First-principles data

| Compound | Space group | Functional | Result |
|---|---|---|---|
| orthorhombic Hf3ZrC2N2 | Pmm2 | DFT-PBEsol | volume of the conventional unit cell 95.68 Å³; number of formula units Z 1 |
| tetragonal TiTa4Cr5 | P4/mmm | DFT-PBEsol | volume of the conventional unit cell 141.9 Å³; number of formula units Z 1; volume per atom 14.19 Å³ |
| cubic Cu6Zn7Al4Se16 | I-43m | DFT-r2SCAN | volume of the conventional unit cell 1422 Å³; number of atoms in the cell 66 |
| cubic AuCuSb | F-43m | DFT-HSE06 | volume of the conventional unit cell (Z = 4) 246.0 Å³ |
| CeMnFeGe2 | I-4m2 | DFT-PBEsol | volume of the conventional unit cell (10 atoms) 162.8 Å³; volume per atom 16.29 Å³ |
| Na4TiO4 | P-1 | DFT-r2SCAN | volume of the conventional unit cell 250.4 Å³; number of formula units Z 2; volume per atom 13.91 Å³ |
| rhombohedral Mg2AuZn3 | R-3m | PET-OMat-S (machine-learned potential) | volume of the conventional unit cell (hexagonal axes, 18 atoms) 309.8 Å³ |
| LuIn2Al | P4/mmm | rVV10 | volume of the conventional unit cell 91.23 Å³; number of atoms in the cell 4 |
| orthorhombic Ti4N3O | Cmmm | TM | volume of the conventional unit cell 154.2 Å³; number of formula units Z 2; volume per atom 9.634 Å³ |
| tetragonal LaAu5Zn | I-4m2 | mBEEF | volume of the conventional unit cell 266.2 Å³; number of formula units Z 2 |
| tetragonal ordered Cd0.25Zn0.75O | P-4m2 | DFT-r2SCAN | volume of the conventional unit cell 103.1 Å³; number of atoms in the cell 8 |
| monoclinic SnV2Br6 | P2/m | r2SCAN+rVV10 | volume of the conventional unit cell (Z = 2) 527.0 Å³; volume per atom 29.28 Å³ |